{"compound": "SrMn2Nb2O9", "space_group": "Cmc21", "method": "PBE+U", "volume of the unit cell (Z = 4) [Å³]": 753.2}
{"compound": "Rb2Ag2SeTe", "space_group": "P-6m2, #187", "method": "PET-OMAD-S (machine-learned potential)", "volume of the unit cell [Å³]": 186.7, "number of formula units Z": 1}
{"compound": "MgSiP2", "space_group": "Pna21, #33", "method": "PET-OMAD-S (machine-learned potential)", "cell volume V [Å³]": 333.6, "number of formula units Z": 4}
{"compound": "AgTiO2F", "space_group": "I4/mcm, #140", "method": "optB86b-vdW", "conventional cell volume (20 atoms) [Å³]": 230.8}